DFT results

formula; symmetry; case; functional; result
hexagonal BiPb2In; P-6m2, no. 187; (11-21) surface; r²SCAN+rVV10; work function 3.90 eV
Na4UO5; I4/m; +2.25% uniaxial strain along [001], other dimensions held; HSE06; calculated band gap 4.12 eV